r²SCAN with HSE06 band edges predicts that Al incorporated on the Zn sublattice (Al_Zn) in inverse spinel Zn2SnO4 in Imma, orthorhombic (Wyckoff 4c, x = 0.25, y = 0.25, z = 0.25, in the chemical potential limit that most favors the defect) (remark: further charges may be stable) has a formation energy with Fermi level at valence band top (charge +1) of -2.32 eV.

r²SCAN with HSE06 band edges predicts that In incorporated on the Ga sublattice (In_Ga) in GaN (growth conditions giving the lowest defect formation energy) has a formation energy with Fermi level at valence band top (charge 0) of 1.31 eV.

r²SCAN with HSE06 band edges gives Si on Ga's site in InGa3N4 in P-43m (in equilibrium with the phases into which the crystal would decompose) (remark: further charges may be stable) a formation energy with Fermi level at valence band top (charge +1) of -1.60 eV and a formation energy with Fermi level at valence band top (charge 0) of 0.52 eV.

r²SCAN+rVV10 with HSE06 band edges gives a Se monovacancy (V_Se) in triclinic ZnIn2TeSe3 in P1, triclinic (lattice site 1a (0.65 0.62 0.75), growth environment most favourable for its incorporation) (remark: further charges may be stable) a formation energy with Fermi level at valence band top (charge +2) of 1.00 eV, a formation energy with Fermi level at valence band top (charge +1) of 1.56 eV, a formation energy with Fermi level at valence band top (charge 0) of 1.45 eV, a formation energy with Fermi level at valence band top (charge -1) of 3.19 eV and a formation energy with Fermi level at valence band top (charge -2) of 4.75 eV.

r²SCAN with HSE06 band edges gives Pt vacancy in Li2Pt(IO3)6 in P3 (in equilibrium with the phases into which the crystal would decompose) a formation energy with Fermi level at valence band top (charge -4) of 10.63 eV.

r²SCAN with HSE06 band edges predicts that Ba on K's site in K2Zn(H2P2O7)2·2H2O in P-1 (in the growth that favours it most) has a formation energy with Fermi level at valence band top (charge +1) of -2.49 eV and a formation energy with Fermi level at valence band top (charge -1) of 9.57 eV.

r²SCAN with HSE06 band edges gives interstitial O in Zn4O(AsO4)2 in P21/c (in the growth that favours it most) a formation energy with Fermi level at valence band top (charge +1) of 1.75 eV, a formation energy with Fermi level at valence band top (charge 0) of 2.93 eV, a formation energy with Fermi level at valence band top (charge -1) of 4.73 eV and a formation energy with Fermi level at valence band top (charge -2) of 7.10 eV.

r²SCAN with HSE06 band edges predicts that the Mg self-interstitial (Mg_i) in orthorhombic Mg2CdS3 in Fdd2, orthorhombic (growth conditions giving the lowest defect formation energy) (remark: further charges may be stable) has a formation energy with Fermi level at valence band top (charge +2) of -2.40 eV.